* Rb3AcPu2O9 in C2, monoclinic: r2SCAN+U Pu-projected spin moment magnitude from a calculation with spin-orbit coupling 1.84 μ_B
* SmMn7O12 in Im-3: PBEsol+DMFT at 600 K (remark: 4f levels left out; 4f moments left out) magnetic-ion PDOS normalized to the total DOS at the poorer DMFT gap edge (0 when the gap is absent or determined by a wide band) 0.00 %, mean persistent Mn moment (DMFT) 3.89 μ_B
* TiGaSn in P2, monoclinic: r2SCAN volume per atom 22.2 A^3/atom
* Ca4SnSe5 in C2/m, monoclinic, electron carriers: HSE06 + SOC thermopower S with 1e+18 carriers/cm³ at 600 K -587 μV K⁻¹, thermopower S with 1e+19 carriers/cm³ at 600 K -390 μV K⁻¹, thermopower S with 1e+20 carriers/cm³ at 600 K -202 μV K⁻¹, thermopower S with 1e+21 carriers/cm³ at 600 K -72 μV K⁻¹
* Sr3Pt2Sb3 in Cmcm, orthorhombic: r2SCAN+rVV10 free-carrier plasma energy without interband screening 2.74 eV, lowest bare plasma energy over all polarisations 2.21 eV, lowest plasmon energy 12.83 eV, solar absorptance of an opaque sample 57 %, visible transmittance T_vis at a film thickness of 10 nm 36 %, width of the hyperbolic region 0.00 eV
* Zr2PdCu in P4/mmm, +1% uniaxial strain along [110]: PET-OMAD-S (machine-learned potential) (remark: doubtful: it relaxed to a cell whose proportions differ from the given one's by over 8%) E_strain 0.362 meV atom⁻¹, uniaxial stress (+ tensile, − compressive) 0.713 GPa
* GdV0.5Cr0.5O3 in Pnma, orthorhombic, randomly substituted solid solution: r2SCAN+U mean nearest-neighbour V–O distance 2.02 Å, mean nearest-neighbour Cr–O distance 2.00 Å
* BaMnCr2O8 in P-3m1: HSE06 largest unsigned sphere-projected magnetic moment among manganese sites 4.12 μ_B, largest unsigned sphere-projected magnetic moment among chromium sites 0.14 μ_B
* CsNaCdO2 in C2/m, monoclinic: PBEsol (remark: doubtful) mean high-frequency relative permittivity 4.200, long-wavelength refractive index n∞ averaged over polarisation directions 2.049
* Cs2Te5 in C2/m, monoclinic: r2SCAN theoretical energy gap 0.81 eV
* CaLa3Ir8 in R3m: r2SCAN bulk modulus B 184 GPa
* BaMo3O10 (barium trimolybdate) in P2_1/c, monoclinic, O self-interstitial (O_i): r2SCAN with HSE06 band edges no-phonon line energy for electron trapping by the defect in charge state +1 2.16 eV, E_rel (e⁻ capture at q = +1) 1.36 eV, mean phonon energy Eph for capture of an electron by the +1 charge state 67 meV, lower limit on the Huang–Rhys factor for electron capture by a center of charge +1 20.2, classical electron capture barrier for charge state +1 0.12 eV, luminescence band maximum for radiative capture of an electron by the defect with charge +1 0.80 eV